DFT results

Ag₅NaSi₃O₉ [P2₁2₁2₁] by r²SCAN → net magnetic moment 0.00 μB per formula unit
Pm3Pd20As6 [Fm-3m] by r²SCAN (remark: 4f moments left out) → net magnetic moment 0.00 μB per formula unit
In₂PtCo₂Pd [P3m1] by PBEsol+SOC (remark: doubtful: the cells may differ in a second way, such as a distortion that only some of them made, so their differences needn't come from the stated change; another spin order may be lower) → net magnetic moment 2.63 μB per formula unit
Ba2CuTeO6 [I4/mmm] by HSE06 (remark: other calculations of this phase find no net moment) → net magnetic moment 1.0 μB per formula unit
Sr3PbMn4O12 [Im-3m] by r2SCAN+U → net magnetic moment 0.00 μB per formula unit
C11H9ClCuN9 [P21/m] by r2SCAN+rVV10 → net magnetic moment 0.00 μB per formula unit
barium hexafluoropalladate [R-3] by r²SCAN → net magnetic moment 0.00 μB per formula unit
Os3Te8 [R-3] by r2SCAN+rVV10 → net magnetic moment 0.00 μB per formula unit
MoBa₃O₆ [P1] by r²SCAN → net magnetic moment 0.00 μB per formula unit
SnCaBaS₄ [Ama2] by PBE → net magnetic moment 0.00 μB per formula unit
VNbO₄ [Cmmm] by rSCAN (remark: not the ground state) → net magnetic moment 0.00 μB per formula unit
FeTi₁₀As₅ [I422] by r²SCAN → net magnetic moment 0.00 μB per formula unit
lithium zirconium nitride [P-3m1] by HSE06 → net magnetic moment 0.00 μB per formula unit
Ce2O2Te [I4/mmm] by PBEsol+SOC → net magnetic moment 1.91 μB per formula unit
Nb₈Ba₃O₁₁F₂ [I4/mmm] by r²SCAN → net magnetic moment 0.00 μB per formula unit
ZnGeO3 [P3112] by r²SCAN → net magnetic moment 0.00 μB per formula unit
Pd₂BaP₂ [P4/mmm] by r²SCAN → net magnetic moment 0.00 μB per formula unit
sodium thiophosphate [P-43m] by r2SCAN+rVV10 → net magnetic moment 0.00 μB per formula unit
In₂LiRbO₄ [R-3m] by r²SCAN → net magnetic moment 0.00 μB per formula unit
SnGeSeS [R3m] by r2SCAN+rVV10 → net magnetic moment 0.00 μB per formula unit
Pb₃CoSc₃Ge₂ [P-62m] by HSE06 (remark: another spin order may be lower) → net magnetic moment 1.61 μB per formula unit
IrAl₂O₆ [P-31m] by r²SCAN → net magnetic moment 0.00 μB per formula unit
SrCuSe₂O₆ [C2/c] by r2SCAN+U → net magnetic moment 0.00 μB per formula unit
TlCa₂Li [Fm-3m] by r²SCAN → net magnetic moment 0.00 μB per formula unit
ZnCaGe₂N₄ [I-4] by r²SCAN → net magnetic moment 0.00 μB per formula unit
tritin octafluoride [P2₁/c] by rev-vdW-DF2 → net magnetic moment 0.00 μB per formula unit
Ni₈Pd₂CoMn [P-1] by PBEsol (remark: another spin order may be lower) → net magnetic moment 10.70 μB per formula unit
MnBiSe₂ [R-3m] by r2SCAN+rVV10 → net magnetic moment 3.98 μB per formula unit
Pt₃CoO₆ [Cmmm] by AM05+U+SOC (remark: not the ground state) → net magnetic moment 2.99 μB per formula unit
KBeCrTe3 [Cmcm] by r2SCAN+rVV10 → net magnetic moment 3.01 μB per formula unit
dolomite-type SrSn(BO3)2 [R-3] by r²SCAN → net magnetic moment 0.00 μB per formula unit
Li5Ga2SbSe8 [P-42m] by r2SCAN+rVV10 → net magnetic moment 0.00 μB per formula unit